First-principles data

ordered AuTe0.5S0.5 (space group Cmc2_1, orthorhombic) by HSE03+SOC (remark: doubtful: it relaxed to a cell whose proportions differ from the given one's by over 8%) → volume per atom 26.0 Å³ per atom
Ga3Al2P4Sb (space group R3m), -0.75% biaxial strain in the (11-20) plane by GFN1-xTB (tight binding) → volume per atom 22.9 Å³ per atom